Calculated properties

AgCN (space group P6mm) / r²SCAN+D3(BJ) / theoretical density: 4.434 g cm⁻³ / mean nearest-neighbour (NN) spacing: 1.440 Å / lattice parameter a: 3.342 Å [expt.: AgCN (hexagonal): density = 3.95 g/cm³ (293 K)]
Ba2 Ca1 La1 Sb2 (space group P-4m2), in the unit cell of Ba<sub>2</sub>CaScSb<sub>2</sub> / HSE06 / lowest zone-center optical phonon frequency (negative if imaginary): -92.37 cm-1
Br8 In2 Pa1 Rb1 (space group P2/m) / r²SCAN+rVV10 / hole eff. mass (17° from ab-plane normal): 2.4 m0 / effective hole mass parallel to b: 2.9 m0 / hole effective mass at 17 degrees from the crystallographic a direction: 9.9 m0
strontium trisulfide (space group P-42<sub>1</sub>m), P at the S position, 2c site (0, 0.5, 0.19), most favorable growth conditions for this defect / r²SCAN with HSE06 band edges (remark: further charges may be stable) / charge-state 0 formation energy (E<sub>F</sub> at the VB maximum): 2.05 eV / charge-state -1 formation energy (E<sub>F</sub> at the VB maximum): 3.14 eV
Pd1 Pt1 Se4 (space group C2/m) / r²SCAN+rVV10 / C46: -20.6 GPa
Ba2Ir2As2N (space group P-1) / r²SCAN / C44: 30.8 GPa / C55: 46.8 GPa / C66: 33.1 GPa / C14: -13.7 GPa / C15: 1.9 GPa / C16: -9.1 GPa
Cs2Li2SeS (space group Pmma), (001) surface / HSE06, as a correction to r²SCAN / HSE06 ionization potential of the most stable surface: 2.59 eV / E<sub>vac</sub> − E<sub>C</sub> (HSE06): -0.87 eV
As1 Na1 (space group P2<sub>1</sub>/c) / r²SCAN / static dielectric constant ε<sub>0</sub>: 13.0
ZnAlSn (space group P4/nmm) / r²SCAN / 400–700 nm absorption cross section per volume of a sphere in water in the small-particle limit: 3.9 μm²/μm³ / 700–1350 nm absorption cross section per volume of a sphere in water in the small-particle limit: 1.4 μm²/μm³
TlNiGaO4 (space group Imma) / r²SCAN+U / paramagnetic Curie–Weiss temperature: -19 K
Ba1 Pt4 Sb6 (space group C2/c) / r²SCAN+rVV10 / average volume per atom: 24.5 Å³/atom
Ge/Si<sub>1−x</sub>Ge<sub>x</sub> (x = 0.96875) interface on Si(110) / HSE06 + SOC / CBO (Si<sub>0.03125</sub>Ge<sub>0.96875</sub> − Ge): -0.00164 eV / computed bandgap of Ge: 0.173 eV
Ni9 Si2 Ta1 (space group P4/mmm) / r²SCAN / 400–700 nm absorption cross section per volume of a sphere in water in the small-particle limit: 13 μm²/μm³ / 700–1350 nm absorption cross section per volume of a sphere in water in the small-particle limit: 2.6 μm²/μm³
Hg3VO2F6 (space group C2/m) / HSE06 / computed energy gap: 2.64 eV
Ba3 O5 (space group I4mm) / r²SCAN / net magnetic moment μ: 0.00 μ_B/atom
Co5 Pt1 Sc6 (space group Cmmm) / r²SCAN / DOS at E<sub>F</sub> with SOC: 0.35 per eV per atom / cohesive energy with SOC: 4.85 eV atom⁻¹